Q: What does DFT-r2SCAN give for monoclinic BiClCrO$_4$ (#12)?
A: The density-of-states mass of conduction electrons is 6.1 m₀, the 300 K effective density of conduction-band states N$_C$ is 3.8e+20 cm^-3, the E$_{CB2}$ − E$_{CB1}$ is 0.20 eV, the hole eff. mass is 2.7 m₀, the density-of-states mass m$_d$* for holes is 5.4 m₀ and the 300 K effective density of valence-band states N$_V$ is 3.2e+20 cm^-3.